DFT results

r2SCAN+rVV10 with HSE06 band edges gives cubic BaO (100) deposited on SiC (100) (F-43m) a barrier height for electrons going from SiC to BaO of 2.06 eV.
r2SCAN+rVV10 with HSE06 band edges predicts that stannite Cu<sub>2</sub>CdGeTe<sub>4</sub> (110) deposited on cuprite Cu<sub>2</sub>O (110) has a barrier height for electrons going from Cu<sub>2</sub>O to Cu<sub>2</sub>CdGeTe<sub>4</sub> of -0.90 eV.
r2SCAN+rVV10 with HSE06 band edges gives R-3m Cs2O(0001) on P63/mmc K3Bi(0001) a barrier height for electrons going from K<sub>3</sub>Bi to Cs<sub>2</sub>O of 1.66 eV.
r2SCAN+rVV10 with HSE06 band edges gives cubic SrO (100) deposited on rhombohedral Bi<sub>2</sub>GeTe<sub>4</sub> (0001) a barrier height for electrons going from Bi<sub>2</sub>GeTe<sub>4</sub> to SrO of 4.13 eV.
HSE06 hybrid DFT predicts that Fd-3m Si(110) on F-43m GaP(110) (remark: this method missed its lab check) has a barrier height for electrons going from GaP to Si of -0.70 eV. Experiment gives the interface of Si with GaP a conduction band offset of 0.33 eV (GaP's edge is the higher, (110) face, amorphous or crystalline Si on GaP(110), photoemission).
r2SCAN+rVV10 with HSE06 band edges predicts that cubic ZnS (110) deposited on cubic BeSe (110) (remark: this method missed its lab check) has a barrier height for electrons going from BeSe to ZnS of -0.47 eV.
r2SCAN+rVV10 with HSE06 band edges predicts that P63/mmc MoSe2(0001) on R-3m Bi2Te3(0001) has a barrier height for electrons going from Bi<sub>2</sub>Te<sub>3</sub> to MoSe<sub>2</sub> of 1.16 eV.
r2SCAN+rVV10 with HSE06 band edges predicts that hexagonal K<sub>3</sub>Bi (0001) deposited on cubic BP (111)B has a barrier height for electrons going from BP to K<sub>3</sub>Bi of -1.55 eV.
r2SCAN+rVV10 with HSE06 band edges gives cubic GaP (110) deposited on orthorhombic SnS (100) a barrier height for electrons going from SnS to GaP of 1.10 eV.
r2SCAN+rVV10 with HSE06 band edges gives trirutile Bi<sub>2</sub>MgO<sub>6</sub> (100) deposited on rhombohedral Al<sub>2</sub>O<sub>3</sub> (01-12) a barrier height for electrons going from Al<sub>2</sub>O<sub>3</sub> to Bi<sub>2</sub>MgO<sub>6</sub> of -6.10 eV.
r2SCAN+rVV10 gives cubic CdSe (100) deposited on zinc-blende ZnTe (100), fit 2 (remark: this method missed its lab check) a barrier height for electrons going from ZnTe to CdSe of -1.52 eV. When the interface of ZnTe with CdSe (zincblende) is measured, the conduction band offset is 1.22 eV (in size, film, type II alignment, x-ray photoelectron spectroscopy).